Task: estimate the GGA-PBEsol result for Rb<sub>2</sub>Cd<sub>2</sub>OSe<sub>2</sub> (space group C2/m).
Answer: unit cell volume 370.4 Å³, number of formula units Z 2 and volume per atom 26.45 Å³

Q: What does optB86b-vdW give for niobium ditelluride (space group Cmcm)?
A: The unit cell volume is 934.6 Å³ and the number of formula units Z is 12.

Q: What does SevenNet-l3i5 (machine-learned potential) give for CaSc2NbO6 (space group R32)?
A: The unit cell volume (hexagonal axes) is 382.5 Å³ and the number of formula units Z is 3.

Q: What does PET-OMat-S (machine-learned potential) give for Fe<sub>3</sub>Pt<sub>3</sub>Pd<sub>2</sub>Ni<sub>4</sub> (space group Pmm2)?
A: The unit cell volume (12 atoms) is 157.7 Å³ and the volume per atom is 13.14 Å³.

Q: What does r²SCAN give for BiSbSiO<sub>5</sub> (space group P2<sub>1</sub>)?
A: The unit cell volume is 276.6 Å³ and the number of atoms in the cell is 16.

Q: What does GGA-PBEsol give for FeGa (space group Pm-3m)?
A: The unit cell volume (Z = 1) is 23.69 Å³.

Task: estimate the GGA-PBEsol result for TbCdAs (space group P-6m2).
Answer: unit cell volume 67.64 Å³ and number of formula units Z 1

Task: estimate the r²SCAN result for simple cubic bismuth.
Answer: unit cell volume (1 atom) 34.41 Å³

Q: What does r²SCAN give for Rb<sub>3</sub>LaF<sub>6</sub> (space group C2/m)?
A: The unit cell volume is 454.2 Å³ and the number of atoms in the cell is 20.

Task: estimate the r²SCAN result for MnPd<sub>3</sub>O<sub>8</sub> (space group R-3m).
Answer: unit cell volume (hexagonal axes, Z = 3) 449.3 Å³ and volume per atom 12.48 Å³

Task: estimate the r²SCAN result for CeRuPN (space group P4/nmm).
Answer: unit cell volume (8 atoms) 131.0 Å³ and volume per atom 16.38 Å³

Q: What does r²SCAN+D3(BJ) give for NaSi (space group P3m1)?
A: The unit cell volume is 102.2 Å³, the number of atoms in the cell is 4 and the volume per atom is 25.55 Å³.